First-principles data

tin silicide (SnSi₉) [Imm2, #44]; PET-OMat-S (machine-learned potential); unit cell volume: 433.1 Å³; number of formula units Z: 2
Co-Os-Al compound CoOs₃Al₄ [Im-3m, #229]; PBEsol; cell volume V: 208.5 Å³; number of atoms in the cell: 16; volume per atom: 13.03 Å³
potassium lithium molybdenum chloride (KLiMoCl₆) [F-43m, #216]; SevenNet-l3i5 (machine-learned potential); cell volume V: 939.7 Å³; number of formula units Z: 4
Lu-Y-Os-Mg compound LuYOsMg [F-43m, #216]; PBE; volume of the unit cell (Z = 4): 343.7 Å³; volume per atom: 21.48 Å³
V-Pb compound V₂Pb [I4/mmm, #139]; vdW-DF-C09; cell volume V (6 atoms): 99.21 Å³
Mg-Ti-Mo compound MgTi₂Mo [P4/mmm, #123]; r2SCAN; unit-cell volume (Z = 1): 70.92 Å³
Li₂CdSiS₄ [Pmn2₁, #31]; r2SCAN+rVV10; cell volume V: 325.3 Å³; number of formula units Z: 2
Sr₂CaONF [Imm2, #44]; r2SCAN; volume of the conventional unit cell: 203.2 Å³; number of atoms in the cell: 12; volume per atom: 16.93 Å³
Ba-Ca-Bi compound BaCaBi [I4/mmm, #139]; PBE; unit cell volume: 478.9 Å³; number of formula units Z: 4; volume per atom: 39.91 Å³
InGaScAlO₆ [R3, #146]; PBEsol; volume of the unit cell (hexagonal axes, 30 atoms): 318.3 Å³
Ag-Zr-Au compound AgZr₂Au₃ [P4/mmm, #123]; PBEsol; cell volume V (6 atoms): 110.6 Å³
HgZnS2 [I-42d]; r2SCAN; volume of the unit cell: 360.0 Å³; number of formula units Z: 4; volume per atom: 22.50 Å³
SnS2 [I4/m]; SevenNet-0 (machine-learned potential); conventional cell volume: 677.2 Å³; number of formula units Z: 8
Cu-Pt-Zn compound CuPt₂Zn [I-4m2, #119]; PET-OMat-S (machine-learned potential); unit-cell volume (8 atoms): 115.3 Å³
Sc3TiNiPd3 [C2/c]; PET-OMat-S (machine-learned potential); cell volume V: 549.2 Å³; number of formula units Z: 4
Lu-Sc-Ru compound LuScRu₂ [Fm-3m, #225]; PBEsol; unit cell volume: 268.8 Å³; number of formula units Z: 4
Sn₅Se₃Te₂ [C2/m, #12]; r2SCAN; volume of the unit cell: 584.8 Å³; number of atoms in the cell: 20
Ti₅GeSi₂ [I4/mcm, #140]; r2SCAN; conventional cell volume (Z = 4): 498.2 Å³
hafnium molybdenum boride (HfMoB₄) [P6/mmm, #191]; r2SCAN; unit cell volume (6 atoms): 55.62 Å³
silver cobalt fluoride (Ag₂CoF₅) [Pbam, #55]; r2SCAN+U+rVV10; cell volume: 192.8 Å³; number of formula units Z: 2
Y₄Zr₂As₅P [Cm, #8]; MACE-MPA-0 (machine-learned potential); unit cell volume: 544.8 Å³; number of formula units Z: 2
barium strontium indium carbide (Ba₂SrInC) [P4/mmm, #123]; MACE-MPA-0 (machine-learned potential); unit cell volume (5 atoms): 175.3 Å³; volume per atom: 35.05 Å³
hafnium zirconium boride (HfZrB₂) [P4/mmm, #123]; PBE; unit cell volume: 57.70 Å³; number of atoms in the cell: 4
Al2InN3 [P-3m1]; PBEsol; unit cell volume: 58.21 Å³; number of formula units Z: 1; volume per atom: 9.701 Å³
Al₂IBr [C2/m, #12]; HSE06+D3(BJ); volume of the conventional unit cell: 553.4 Å³; number of formula units Z: 4
calcium lead telluride (Ca₂PbTe₃) [P-3m1, #164]; PET-OMAD-S (machine-learned potential); unit cell volume (6 atoms): 192.9 Å³; volume per atom: 32.15 Å³
W-Mo compound WMo₃ [P2/m, #10]; MACE-MPA-0 (machine-learned potential); unit cell volume: 63.05 Å³; number of formula units Z: 1
rubidium strontium tantalum oxide (Rb₂SrTa₂O₇) [I4/mmm, #139]; r2SCAN; volume of the conventional unit cell (24 atoms): 361.0 Å³
NaPoSeS [F222, #22]; r2SCAN; cell volume: 815.2 Å³; number of atoms in the cell: 32; volume per atom: 25.47 Å³
barium copper scandium telluride (BaCuScTe₃) [Cmcm, #63]; r2SCAN; cell volume: 710.2 Å³; number of atoms in the cell: 24
potassium lanthanum tin oxide (KLaSn₂O₆) [P4/mmm, #123]; MACE-MPA-0 (machine-learned potential); unit cell volume: 138.2 Å³; number of formula units Z: 1
lanthanum scandium arsenide (La₂ScAs) [I4/mmm, #139]; r2SCAN; unit cell volume: 472.3 Å³; number of formula units Z: 4; volume per atom: 29.52 Å³